Calculated properties

Calculations on orthorhombic Ba2 Ga3 Pd1 (Fmmm, #69) with r²SCAN yield an unscreened Drude plasma energy of 3.60 eV, a smallest principal value of unscreened ħω_p of 1.67 eV, a lowest plasmon excitation energy of 10.04 eV, a plasmonic quality factor −ε1/ε2 at 633 nm of 0.81 and an αs (opaque sample) of 41 %.
Calculations on Ca2MgGa4Al3 (P-4m2) with r²SCAN yield an unscreened Drude plasma energy of 4.46 eV, a smallest principal value of unscreened ħω_p of 2.15 eV, a lowest plasmon excitation energy of 13.25 eV, an αs (opaque sample) of 40 %, a visible light transmittance of a 10 nm film of 13 % and a hyperbolic window width of 0.24 eV.